{"formula": "MgI2/Mo0.5W0.5Te2 heterobilayer", "xc": "r2SCAN+rVV10 with HSE06 band edges", "conduction band lineup (MgI2 measured from Mo0.5W0.5Te2) [eV]": 1.08}